First-principles data

Q: What does DFT (LDA) give for Hg3SeTe2 [I-4m2, no. 119] (under +3.6% shear between [100] and [001])?
A: The calculated band gap is 0.00 eV.

Task: estimate the optB88-vdW result for LuTlSSe [P-6m2] (remark: doubtful: the cell isn't fully relaxed).
Answer: calculated band gap 0.96 eV